First-principles data

Formula  Space group  Theory  Result
CuScB<sub>4</sub>  Pbam  r2SCAN  mean Bader charge (Sc) 1.71 e; mean Bader charge (Cu) 0.32 e; mean Bader charge (B) -0.51 e
Ga<sub>2</sub>CuSc<sub>2</sub>  C2/m  r2SCAN  mean Bader charge (Sc) 1.53 e; mean Bader charge (Cu) -0.85 e; mean Bader charge (Ga) -1.11 e
Au<sub>2</sub>Cu<sub>2</sub>PtPd<sub>2</sub>  C2/m  r2SCAN  mean Bader charge (Pd) -0.02 e; mean Bader charge (Pt) -0.32 e; mean Bader charge (Cu) 0.38 e; mean Bader charge (Au) -0.20 e
AlAg<sub>4</sub>Y<sub>3</sub>S<sub>8</sub>  C2/m  r2SCAN+rVV10  mean Bader charge (Ag) 0.48 e; mean Bader charge (Y) 2.02 e; mean Bader charge (Al) 2.30 e; mean Bader charge (S) -1.28 e